DFT results

Within r2SCAN, ScTi3Rh12 in P4/mmm, No. 123 is found to have an energy width ΔE of the hyperbolic window of 0.00 eV and an average interband ε₂ between 800 and 2500 nm of 50. Within r²SCAN+rVV10 with HSE06 band edges, Fm-3m Na2O(110) on Pnma Ca3AsN(100), fit 2 is found to have a valence band step from the substrate to the film of -2.67 eV and a conduction band step from the substrate to the film of -0.708 eV.